Computed values

CsPaTeO6 [#74] was studied in r2SCAN meta-GGA, where its electron effective mass along a equals 1.6 m0, its b-axis electron effective mass equals 2.1 m0 and its me* along c equals 2.4 m0.

Within r²SCAN+U, ZnGaCrO4 [Imma] (at 600 K) is found to have an a-axis κph within one 100 nm crystallite of 6.8 W/(m K), a lattice contribution to the thermal conductivity along b within one grain of size 100 nm of 6.9 W/(m K) and a lattice thermal conductivity along the c axis within a single 100 nm grain of 6.5 W/(m K).

P63mc CdS(10-10) on C2/m AlNbO4(001) was studied in r²SCAN+rVV10 with HSE06 band edges, where its valence band offset (CdS relative to AlNbO4) equals 2.30 eV and its conduction band offset (CdS relative to AlNbO4) equals -0.628 eV.

LiCeBe2H8 [#147] was studied in r²SCAN shifted to the HSE06 gap, where its n∞ equals 1.84, its high-frequency dielectric constant equals 3.38, its refractive index at 589 nm equals 1.88, its long-wavelength refractive-index anisotropy equals 0.016, its birefringence at 589 nm equals 0.025 and its Abbe coefficient equals 30.

An indium-for-cadmium substitution (In(Cd)) in CdGa4Sb4Se [#160] (in the growth that favours it most) was studied in r²SCAN+rVV10 with HSE06 band edges, where its E_form (EF at midgap) equals 0.38 eV.

Within HSE06 + spin-orbit coupling, electrons as charge carriers in ZnTiTeO6 [#163] is found to have a max. power factor/τ (T = 300 K) of 9.6 ×10¹⁰ W/(m K² s), a max. power factor/τ (T = 600 K) of 20 ×10¹⁰ W/(m K² s) and a max. power factor/τ (T = 900 K) of 26 ×10¹⁰ W/(m K² s).

Within r²SCAN+rVV10, Tl2Cu2ThSe4 [C2/m] is found to have a volume per atom of 25.3 Å3/atom.

ScCoPtAl [F-43m] was studied in r2SCAN meta-GGA, where its Bader volume averaged over Sc sites equals 9.4 Å3, its Bader volume averaged over Co sites equals 15.8 Å3, its Bader volume averaged over Pt sites equals 26.8 Å3 and its Bader volume averaged over Al sites equals 7.6 Å3.

LaPbSbO6 [#149] (at 15 GPa) was studied in BLYP, where its min. optical phonon freq. at Γ (imag. as negative) equals 42.51 cm^-1, its average ε∞ equals 4.486, its orientationally averaged refractive index in the long-wavelength limit equals 2.118 and its extraordinary minus ordinary refractive index equals -0.178.

Within r²SCAN+rVV10, BaSrSnSe4 [#40] is found to have a Sn–Se nearest-neighbor distance of 2.52 Å, a Sr–Se nearest-neighbor distance of 2.97 Å and a Ba–Se nearest-neighbor distance of 3.19 Å.

R-3c Zr3O(10-11) on I4/mmm MoSi2(101) was studied in r²SCAN+rVV10, where its work of separation per unit area equals 3.65 J m-2, its shortest film–substrate distance equals 2.49 Å and its contact potential difference Φ(Zr3O) − Φ(MoSi2) equals -1.90 eV.

Within r²SCAN + spin-orbit coupling, YCuMgSe3 [#11] (remark: The undoped crystal's own electrons and holes change the coefficient by 10 μV/K or more up to 10¹⁸ per cm³ at 900 K, and the second set's often at heavier doping and lower temperature too. Those values hang on the gap, and on giving electrons and holes the same relaxation time. r2SCAN usually makes a gap too narrow) is found to have an undoped electrical conductivity over relaxation time at 600 K of 0.00057 ×10¹⁸ per Ω m s and an undoped electrical conductivity over relaxation time at 900 K of 0.021 ×10¹⁸ per Ω m s.

Within r2SCAN meta-GGA, Ti2Cu3Si [#194] is found to have an ε1 at 633 nm of 1.5 and an imaginary part of the dielectric function at 633 nm of 21.

Ni2In-type MnCoGe was studied in HSE06 hybrid DFT, where its min. optical phonon freq. at Γ (imag. as negative) equals 10.12 cm^-1.

LiCuPaS3 [#11] was studied in r²SCAN shifted to the HSE06 gap, where its n∞ equals 3.39, its high-frequency dielectric constant equals 11.5, its refractive index at 589 nm equals 2.99, its long-wavelength refractive-index anisotropy equals 1.423, its birefringence at 589 nm equals 1.029 and its energy at which direct absorption first reaches 1 per micrometre equals 0.83 eV.

Ca4PbSn [#123] was studied in r2SCAN meta-GGA, where its occupation n_5p per Sn atom equals 4.6 and its band center ε_5p − E_VBM of occupied Sn states equals -0.66 eV.

tetragonal thallium indium ditelluride [#140] was studied in r²SCAN+rVV10, where its lowest Γ-point optical vibrational wavenumber equals 22 cm^-1, its ω_max(Γ) with LO–TO splitting equals 189 cm^-1 and its largest principal static dielectric constant equals 43.5.

Within r²SCAN+rVV10, Pb(100)/HfGeO4(001) (remark: this method failed a lab check: work of separation) is found to have a work of separation per unit area of 0.36 J m-2.

S migration by the interstitial mechanism in NiRh2S4 [Fd-3m] (path: the easiest) was studied in r²SCAN on a learned potential's paths, where its migration barrier equals 0.49 eV.

C6H14AgClN2O4 [P21/m] was studied in r²SCAN+rVV10, where its electric field gradient Vzz at Ag equals -25.4 ×10²¹ V/m², its ηQ(Ag) equals 0.22, its electric field gradient Vzz at N equals -5.37 ×10²¹ V/m², its ηQ(N) equals 0.35, its magnitude of the N quadrupole coupling constant equals 2.65 MHz and its highest N NQR frequency equals 2.22 MHz.

Within r²SCAN + spin-orbit coupling, electrons in NdPt3B [P4mm] (remark: The undoped crystal's own electrons and holes change the coefficient by 10 μV/K or more up to 10²⁰ per cm³ at 300 K, up to 10²¹ at 600 K and up to 10²¹ at 900 K, and the second set's often at heavier doping and lower temperature too. Those values hang on the overlap, and on giving electrons and holes the same relaxation time. r2SCAN can close a real gap. In the DFT code and without spin-orbit coupling, HSE06 gives these bands no gap) is found to have a thermopower at 300 K for a doping level of 1e+18 cm⁻³ of -2 uV/K, a thermopower at 300 K for a doping level of 1e+19 cm⁻³ of -2 uV/K, a thermopower at 300 K for a doping level of 1e+20 cm⁻³ of -2 uV/K and a thermopower at 300 K for a doping level of 1e+21 cm⁻³ of -3 uV/K.

Within r²SCAN + spin-orbit coupling, holes in Sr2AuN [Cmcm] (remark: The undoped crystal's own electrons and holes change the coefficient by 10 μV/K or more up to 10²⁰ per cm³ at 300 K, up to 10²⁰ at 600 K and up to 10²¹ at 900 K, and the second set's often at heavier doping and lower temperature too. Those values, of which some even have their sign reversed, hang on the gap, and on giving electrons and holes the same relaxation time. r2SCAN can close a real gap) is found to have a thermopower at 300 K for a doping level of 1e+18 cm⁻³ of -36 uV/K, a thermopower at 300 K for a doping level of 1e+19 cm⁻³ of -8 uV/K and a thermopower at 300 K for a doping level of 1e+20 cm⁻³ of 122 uV/K.

Within r2SCAN meta-GGA, Ba7Ti(BO3)6 [R-3] (at 300 K) is found to have an a-axis κph within one 100 nm crystallite of 0.95 W/(m K), a lattice contribution to the thermal conductivity along b within one grain of size 100 nm of 0.95 W/(m K) and a lattice thermal conductivity along the c axis within a single 100 nm grain of 1.0 W/(m K).

Within r2SCAN meta-GGA, Ca7MnN6 [Pbcn] is found to have an energy above hull (E_hull) of 48 meV per atom, a cohesive energy (E_coh) of 4.29 eV per atom and a D_calc of 3.22 g/cc.